Computed values

With r2SCAN, we obtain for Sc6IrAs2 [#189] a net spin magnetic moment including spin–orbit interaction of 3.54 μB per formula unit. With r2SCAN, we obtain for La10In3Sn3 [#189] a net spin magnetic moment including spin–orbit interaction of 4.68 μB per formula unit. With r2SCAN, we obtain for Ca3Cm2Sb3O14 [#2] a net spin magnetic moment including spin–orbit interaction of 12.65 μB per formula unit. Calculations on Y8PtCu2 [C2/m] with r2SCAN yield a net spin magnetic moment including spin–orbit interaction of 0.59 μB per formula unit. With r2SCAN+U, we obtain for Ca2YFe4SbO12 [#2] a net spin magnetic moment including spin–orbit interaction of 10.00 μB per formula unit. Calculations on TaFe3 [#160] with r2SCAN yield a net spin magnetic moment including spin–orbit interaction of 6.54 μB per formula unit. Calculations on Sc4HfZr3 [#12] with r2SCAN yield a net spin magnetic moment including spin–orbit interaction of 0.70 μB per formula unit. With r2SCAN, we obtain for V3RhIr2 [#123] a net spin magnetic moment including spin–orbit interaction of 1.61 μB per formula unit.